KMgBi (P4/nmm) by r2SCAN+rVV10 with the gap of HSE06, with independent particles → highest principal long-wave refractive index 3.01, energy of the single oscillator that stands for its dispersion 3.0 eV